Computed values

Compound & Space group & Method & Result \\
\hline
monoclinic BaCl2·2H2O & P21/c, #14 & DFT (r2SCAN) & first-order pressure coefficient of the electronic gap 131 meV/GPa; calculated hydrostatic deformation potential of the gap (dE_g/dlnV) -4.11 eV; calculated hydrostatic deformation potential of the lowest direct gap (dE/d ln V) -4.11 eV; bulk modulus 31.3 GPa \\
triclinic C14H12CdN8S2 & P-1, #2 & r2SCAN+rVV10 & first-order pressure coefficient of the electronic gap 18.3 meV/GPa; calculated hydrostatic deformation potential of the gap (dE_g/dlnV) -0.28 eV; calculated hydrostatic deformation potential of the lowest direct gap (dE/d ln V) -0.38 eV; bulk modulus 15.5 GPa \\
monoclinic C8H7Co2O6P & Cc, #9 & r2SCAN+rVV10 & first-order pressure coefficient of the electronic gap -44.2 meV/GPa; calculated hydrostatic deformation potential of the gap (dE_g/dlnV) 1.02 eV; calculated hydrostatic deformation potential of the lowest direct gap (dE/d ln V) 0.63 eV; logarithmic volume derivative of the magnetic moment 0.01; bulk modulus 23.0 GPa \\
orthorhombic Y3ScO6 & Cmc21, #36 & DFT (r2SCAN) & first-order pressure coefficient of the electronic gap 2.2 meV/GPa; calculated hydrostatic deformation potential of the gap (dE_g/dlnV) -0.33 eV; calculated hydrostatic deformation potential of the lowest direct gap (dE/d ln V) -0.33 eV; bulk modulus 147 GPa \\
KPb & I41/acd & DFT (r2SCAN) & first-order pressure coefficient of the electronic gap 54.4 meV/GPa; calculated hydrostatic deformation potential of the gap (dE_g/dlnV) -0.70 eV; bulk modulus 12.9 GPa \\
HfFeIrAl & F-43m & DFT (r2SCAN) & first-order pressure coefficient of the electronic gap 5.2 meV/GPa; calculated hydrostatic deformation potential of the gap (dE_g/dlnV) -1.12 eV; calculated hydrostatic deformation potential of the lowest direct gap (dE/d ln V) -1.25 eV; bulk modulus 216 GPa \\
Rb2Nb3O5Cl7 & C2/c & DFT (r2SCAN) & first-order pressure coefficient of the electronic gap 30.2 meV/GPa; calculated hydrostatic deformation potential of the gap (dE_g/dlnV) -0.85 eV; calculated hydrostatic deformation potential of the lowest direct gap (dE/d ln V) -0.85 eV; bulk modulus 28.2 GPa \\
monoclinic IrSbSe4 & C2/m, #12 & r2SCAN+rVV10 & first-order pressure coefficient of the electronic gap -302 meV/GPa; calculated hydrostatic deformation potential of the gap (dE_g/dlnV) 7.75 eV; calculated hydrostatic deformation potential of the lowest direct gap (dE/d ln V) 4.22 eV; bulk modulus 25.6 GPa \\